Calculated properties

Y2Pt4AuGe3 [P-4m2] was studied in r²SCAN, where its E_above_hull equals 68 meV atom⁻¹, its cohesive energy equals 5.46 eV atom⁻¹, its density of states at the Fermi energy equals 0.56 per eV per atom, its γ_band equals 13.3 mJ/(mol K²), its density equals 12.25 g cm⁻³ and its ΔEf with SOC equals -0.837 eV atom⁻¹.
BaPdPtAu3 [P-6m2, #187] was studied in r²SCAN, where its E_above_hull equals 27 meV atom⁻¹, its cohesive energy equals 4.20 eV atom⁻¹, its density of states at the Fermi energy equals 0.27 per eV per atom, its γ_band equals 3.78 mJ/(mol K²), its density equals 13.63 g cm⁻³ and its ΔEf with SOC equals -0.519 eV atom⁻¹.
Ba2AuZn3Sn4 [P-4m2, #115] was studied in r²SCAN, where its E_above_hull equals 16 meV atom⁻¹, its cohesive energy equals 2.99 eV atom⁻¹, its density of states at the Fermi energy equals 0.28 per eV per atom, its γ_band equals 6.7 mJ/(mol K²), its density equals 7.37 g cm⁻³ and its ΔEf with SOC equals -0.499 eV atom⁻¹.
Within r²SCAN, CaLa5Pt6 [Immm, #71] is found to have an E_above_hull of 90 meV atom⁻¹, a cohesive energy of 5.79 eV atom⁻¹, a density of states at the Fermi energy of 0.53 per eV per atom, a γ_band of 14.9 mJ/(mol K²), a density of 11.01 g cm⁻³ and a ΔEf with SOC of -1.094 eV atom⁻¹.
Within r²SCAN, Zr6MnRu5 [Immm, #71] is found to have an E_above_hull of 31 meV atom⁻¹, a cohesive energy of 6.33 eV atom⁻¹, a density of states at the Fermi energy of 0.26 per eV per atom, a γ_band of 7.4 mJ/(mol K²) and a density of 8.95 g cm⁻³.
Within r²SCAN, Cr2FeB2 [P4/mbm, #127] is found to have an E_above_hull of 26 meV atom⁻¹, a cohesive energy of 5.12 eV atom⁻¹, a density of states at the Fermi energy of 0.51 per eV per atom, a γ_band of 6.05 mJ/(mol K²) and a density of 6.86 g cm⁻³.
CaLa2InC [P4/mmm, #123] was studied in r²SCAN, where its E_above_hull equals 89 meV atom⁻¹, its cohesive energy equals 4.36 eV atom⁻¹, its density of states at the Fermi energy equals 1.02 per eV per atom, its γ_band equals 12.05 mJ/(mol K²) and its density equals 5.33 g cm⁻³.
Within r²SCAN, Pd4Pt3Ag [C2/m, #12] is found to have an E_above_hull of 38 meV atom⁻¹, a cohesive energy of 4.55 eV atom⁻¹, a density of states at the Fermi energy of 1.28 per eV per atom, a γ_band of 24.24 mJ/(mol K²), a density of 15.16 g cm⁻³ and a ΔEf with SOC of -0.022 eV atom⁻¹.
La12Rh6Bi [Im-3] was studied in r²SCAN, where its E_above_hull equals 24 meV atom⁻¹, its cohesive energy equals 5.01 eV atom⁻¹, its density of states at the Fermi energy equals 0.57 per eV per atom, its γ_band equals 25.5 mJ/(mol K²), its density equals 7.31 g cm⁻³ and its ΔEf with SOC equals -0.688 eV atom⁻¹.
URuB4 [Cmmm] was studied in r²SCAN, where its E_above_hull equals 0.0 meV atom⁻¹, its cohesive energy equals 6.67 eV atom⁻¹, its density of states at the Fermi energy equals 0.51 per eV per atom, its γ_band equals 7.20 mJ/(mol K²), its density equals 10.37 g cm⁻³ and its ΔEf with SOC equals -0.597 eV atom⁻¹.
Ti2VSi6 [C222, #21] was studied in r²SCAN, where its E_above_hull equals 27 meV atom⁻¹, its cohesive energy equals 5.16 eV atom⁻¹, its density of states at the Fermi energy equals 0.31 per eV per atom, its γ_band equals 6.57 mJ/(mol K²) and its density equals 4.32 g cm⁻³.
Mg2CuZn [Cmcm, #63] was studied in r²SCAN, where its E_above_hull equals 66 meV atom⁻¹, its cohesive energy equals 2.29 eV atom⁻¹, its density of states at the Fermi energy equals 0.23 per eV per atom, its γ_band equals 2.20 mJ/(mol K²) and its density equals 4.43 g cm⁻³.
Ca2LaYS4 [P2/m, #10] was studied in r²SCAN, where its E_above_hull equals 52 meV atom⁻¹, its cohesive energy equals 5.36 eV atom⁻¹, its density of states at the Fermi energy equals 0.37 per eV per atom, its γ_band equals 7.04 mJ/(mol K²) and its density equals 3.92 g cm⁻³.
Within r²SCAN, Sr2Pt6SiSb [C2/m, #12] is found to have an E_above_hull of 81 meV atom⁻¹, a cohesive energy of 5.28 eV atom⁻¹, a density of states at the Fermi energy of 0.36 per eV per atom, a γ_band of 8.6 mJ/(mol K²), a density of 11.49 g cm⁻³ and a ΔEf with SOC of -0.744 eV atom⁻¹.
Within r²SCAN, TaNb6V [Cmmm, #65] is found to have an E_above_hull of 48 meV atom⁻¹, a cohesive energy of 6.38 eV atom⁻¹, a density of states at the Fermi energy of 1.22 per eV per atom, a γ_band of 23.04 mJ/(mol K²), a density of 9.29 g cm⁻³ and a ΔEf with SOC of 0.020 eV atom⁻¹.
Within r²SCAN, Y6Ge3AsS2 [C2/m, #12] is found to have an E_above_hull of 55 meV atom⁻¹, a cohesive energy of 5.32 eV atom⁻¹, a density of states at the Fermi energy of 0.37 per eV per atom, a γ_band of 10.4 mJ/(mol K²) and a density of 5.13 g cm⁻³.
EuLuGe4N7 [P63mc, #186] was studied in r²SCAN, where its E_above_hull equals 0.0 meV atom⁻¹, its cohesive energy equals 4.96 eV atom⁻¹, its density of states at the Fermi energy equals 0.05 per eV per atom, its γ_band equals 1.6 mJ/(mol K²) and its density equals 7.02 g cm⁻³.
Within r²SCAN, Eu2ZnP2 [Cmc21, #36] is found to have an E_above_hull of 0.0 meV atom⁻¹, a cohesive energy of 3.69 eV atom⁻¹, a density of states at the Fermi energy of 0.15 per eV per atom, a γ_band of 1.75 mJ/(mol K²) and a density of 6.10 g cm⁻³.
ordered Sr1.5Ca0.5Sb [Immm, #71] was studied in r2SCAN+rVV10, where its E_above_hull equals 26 meV atom⁻¹, its cohesive energy equals 3.35 eV atom⁻¹, its density of states at the Fermi energy equals 0.21 per eV per atom, its γ_band equals 1.47 mJ/(mol K²), its density equals 4.23 g cm⁻³ and its ΔEf with SOC equals -1.079 eV atom⁻¹.
Within r²SCAN, Co3Ir2 [C2/m, #12] is found to have an E_above_hull of 68 meV atom⁻¹, a cohesive energy of 5.62 eV atom⁻¹, a density of states at the Fermi energy of 1.07 per eV per atom, a γ_band of 12.60 mJ/(mol K²), a density of 14.92 g cm⁻³ and a ΔEf with SOC of 0.061 eV atom⁻¹.
NbPt6Sn [P4/mmm, #123] was studied in r²SCAN, where its E_above_hull equals 35 meV atom⁻¹, its cohesive energy equals 6.00 eV atom⁻¹, its density of states at the Fermi energy equals 0.61 per eV per atom, its γ_band equals 11.44 mJ/(mol K²), its density equals 17.88 g cm⁻³ and its ΔEf with SOC equals -0.492 eV atom⁻¹.
Tl2InPuS4 [P2/m, #10] was studied in r2SCAN+rVV10, where its E_above_hull equals 43 meV atom⁻¹, its cohesive energy equals 3.99 eV atom⁻¹, its density of states at the Fermi energy equals 0.05 per eV per atom, its γ_band equals 0.88 mJ/(mol K²), its density equals 7.30 g cm⁻³ and its ΔEf with SOC equals -1.027 eV atom⁻¹.
Sr2ZnGeSi2 [P63/mmc, #194] was studied in r²SCAN, where its E_above_hull equals 43 meV atom⁻¹, its cohesive energy equals 3.54 eV atom⁻¹, its density of states at the Fermi energy equals 0.33 per eV per atom, its γ_band equals 4.68 mJ/(mol K²) and its density equals 4.30 g cm⁻³.
Y3Cu2Al7 [R-3m, #166] was studied in r²SCAN, where its E_above_hull equals 0.0 meV atom⁻¹, its cohesive energy equals 4.31 eV atom⁻¹, its density of states at the Fermi energy equals 0.40 per eV per atom, its γ_band equals 11.3 mJ/(mol K²) and its density equals 4.41 g cm⁻³.